Computed values

## BaWO4 (P21/c), C on O's site, site 4e at 0.22 0.73 0.55
DFT-HSE06 results
remark: further charges may be stable
transition level above valence band (0/-2): 3.59 eV
transition level below conduction band (0/-2): 1.54 eV

## Li1 O3 Ta1 (R-3c)
DFT-r2SCAN results
energy above hull: 17 meV/atom
cohesive energy: 6.54 eV/atom
density: 7.39 g/cm³
formation energy with spin-orbit coupling: -2.926 eV/atom
observed: Li1 O3 Ta1 (3m, R3c): density 7.45 g/cm³ (single crystal); Li1 O3 Ta1 (hexagonal, R3c): formation enthalpy -1419.2 kJ/mol (298 K)

## Ag1 La3 Pt1 (C2/m)
DFT-r2SCAN results
resistivity times mean free path along worst axis: 40.2 ×10⁻¹⁶ Ω m²
spin polarisation of current: 5 %

## NdBi2O4Br (P4/mmm), Nd vacancy, in the growth that favours it most
r2SCAN with HSE06 band edges results
remark: further charges may be stable
formation energy with Fermi level at valence band top (charge +3): 4.61 eV
formation energy with Fermi level at valence band top (charge +2): 4.32 eV
formation energy with Fermi level at valence band top (charge +1): 5.26 eV
formation energy with Fermi level at valence band top (charge 0): 6.22 eV
formation energy with Fermi level at valence band top (charge -1): 7.29 eV
formation energy with Fermi level at valence band top (charge -2): 7.50 eV

## Au2 Bi2 Cs1 K2 Rb1 (Pm)
DFT-r2SCAN results
density: 5.866 g/cm³
mean distance to the nearest neighbour: 3.153 Å
lattice constant a: 6.601 Å
lattice constant b: 7.088 Å
lattice constant c: 7.132 Å
β of the conventional cell: 109.9 °

## trigonal MgCl2(0001) on top of trigonal La2O2S(0001)
r2SCAN+rVV10 results
work of separation: 0.239 J/m²
shortest distance across: 3.21 Å
interface dipole: -0.0891 eV

## CaAl (Cmcm)
r2SCAN+rVV10 results
magnetic moment: 0.00 μB per atom

## Ag1 O2 Pd1 (Pmna)
DFT-r2SCAN results
magnetic moment: 0.00 μB per atom